Computed values

With HSE, we obtain for a (010) slab of orthorhombic AgCs2CuO4 [Amm2, No. 38] (slab thickness = 10.4 Å) a surface energy γ of 0.2 J m-2.

With r²SCAN, we obtain for a (11-20) slab of rhombohedral Ca2RhZn3 [R-3m, No. 166] a surface energy γ of 0.9 J m-2.

With r²SCAN, we obtain for the (11-1) surface of wolframite-type InVO4 [P2/c] a surface energy γ of 0.8 J m-2.

With r2SCAN+rVV10, we obtain for a (110) slab of rock salt SnTe [Fm-3m, No. 225] a surface energy γ of 0.4 J m-2.

With r²SCAN, we obtain for a (10-10) slab of hexagonal Fe6Ge2Si [P-62m, No. 189] (top layer Fe, then Ge) a surface energy γ of 1.7 J m-2.

Calculations on the (100) surface of ThGeO4 [I41/amd] (ending in O over ThGeO2) with r²SCAN yield a surface energy γ of 0.9 J m-2.

Calculations on a (11-20) slab of rhombohedral FeO2Pt [R-3m, No. 166] (slab thickness = 4.2 Å) with MACE-MPA-0 (machine-learned potential) yield a surface energy γ of 1.0 J m-2.

With r²SCAN, we obtain for a (10-10) slab of hexagonal Cu3Pd2Sr [P6/mmm, No. 191] (top layer a half-occupied layer of SrCu, then Pd) a surface energy γ of 1.3 J m-2.

Calculations on a (111) slab of orthorhombic CoPd [Cmcm, No. 63] with r²SCAN yield a surface energy γ of 1.7 J m-2.

With r2SCAN+rVV10, we obtain for the (10-10) surface of TiAl2 [P63/mmc] (8.8 Å film) a surface energy γ of 1.8 J m-2.

Calculations on a (221) slab of orthorhombic FeNi2Pt [Cmcm, No. 63] with r²SCAN yield a surface energy γ of 2.2 J m-2.

With r²SCAN, we obtain for a (013) slab of orthorhombic B2FeMn3 [Fmm2, No. 42] a surface energy γ of 2.5 J m-2.